Calculated properties

triclinic MnTa3(PO4)6 (P1) / r2SCAN+U / magnetisation: 0.098 T
hexagonal CaSc5In3 (P63/mcm) / r²SCAN / magnetisation: 0.099 T / spin polarisation at Fermi level: 75 %
tetragonal MnNi3Zn2 (P4/mmm) / r²SCAN / magnetisation: 0.85 T / spin polarisation at Fermi level: -2 %
monoclinic K3Ce2EuO6 (C2/m) / r2SCAN+U / magnetisation: 0.44 T / spin polarisation at Fermi level: 100 %